Computed values

Formula	Symmetry	Functional	Remark	Result	experiment
hexagonal CdAuP	P6<sub>3</sub>/mmc, #194	r2SCAN	-	crystallographic density D<sub>x</sub> 9.486 g/cm3; average nearest-neighbor distance 2.648 Å; a-axis lattice constant 4.183 Å; lattice constant c 7.865 Å; Cd-site bond length averaged over the 12 nearest neighbours 3.114 Å	-
orthorhombic Pt<sub>3</sub>Sn<sub>2</sub>	Cmcm, #63	r2SCAN	-	crystallographic density D<sub>x</sub> 14.44 g/cm3; E<sub>hull</sub> (compound itself excluded from the hull) 24 meV/atom; cohesive energy per atom 5.18 eV/atom; N(E<sub>F</sub>) 0.36 per eV per atom	-
amorphous Hf95Al5 oxynitride with 14% N	-	r2SCAN+rVV10	a learned potential made the glass	mass density ρ<sub>m</sub> 9.56 g/cm3	-
a-Si<sub>0.81</sub>La<sub>0.19</sub>O<sub>x</sub>	-	r2SCAN+rVV10	a learned potential made the glass	dens. 3.137 g/cm3; Young modulus 65.9 GPa; average number of nearest neighbors per cation 4.51; mean bond length ⟨d⟩ 1.874 Å; formation energy relative to the pure elements -3.11 eV/atom	-
hexagonal TlNb<sub>6</sub>Te<sub>3</sub>S<sub>5</sub>	P-6, #174	r2SCAN+rVV10	-	crystallographic density D<sub>x</sub> 7.20 g/cm3; E<sub>hull</sub> (compound itself excluded from the hull) 22 meV/atom; cohesive energy per atom 5.37 eV/atom; N(E<sub>F</sub>) 0.28 per eV per atom	-
a-Se<sub>0.41</sub>Ge<sub>0.38</sub>As<sub>0.21</sub>	-	r2SCAN+rVV10	a learned potential made the glass	dens. 4.732 g/cm3; Young modulus 32.166 GPa; average CN 2.950; mean bond length ⟨d⟩ 2.451 Å; formation energy relative to the pure elements -0.082 eV/atom	-
hexagonal PaZn<sub>3</sub>	P6<sub>3</sub>/mmc, #194	r2SCAN	-	crystallographic density D<sub>x</sub> 9.67 g/cm3; E<sub>hull</sub> (compound itself excluded from the hull) 79 meV/atom; cohesive energy per atom 2.76 eV/atom; N(E<sub>F</sub>) 1.04 per eV per atom	-
copper(II) metaborate (CuB2O4)	P42/mnm	r2SCAN+U	-	crystallographic density D<sub>x</sub> 4.34 g/cm3; E<sub>hull</sub> (compound itself excluded from the hull) 149 meV/atom	CuB2O4 (I-42d): density = 3.86 g/cm³ (powder)
orthorhombic WMo<sub>2</sub>CoRu	Fmm2, #42	r2SCAN	-	crystallographic density D<sub>x</sub> 12.44 g/cm3; average nearest-neighbor distance 2.575 Å; avg. distance from Co to its 14 NNs 2.781 Å; avg. distance from Ru to its 14 NNs 2.822 Å	-
trigonal Ti<sub>2</sub>Ru<sub>3</sub>Ge	P-3m1, #164	r2SCAN	-	crystallographic density D<sub>x</sub> 9.33 g/cm3; E<sub>hull</sub> (compound itself excluded from the hull) -6 meV/atom; cohesive energy per atom 6.15 eV/atom	-
trigonal PbAlAsO<sub>6</sub>	P312, #149	r2SCAN+rVV10	-	crystallographic density D<sub>x</sub> 7.17 g/cm3; E<sub>hull</sub> (compound itself excluded from the hull) -5 meV/atom; cohesive energy per atom 4.86 eV/atom	-
amorphous Hf67Mg33 oxide	-	r2SCAN+rVV10	a learned potential made the glass	dens. 7.998 g/cm3; Young modulus 145.220 GPa; average number of nearest neighbors per cation 5.902; mean bond length ⟨d⟩ 2.089 Å; formation energy relative to the pure elements -3.525 eV/atom	-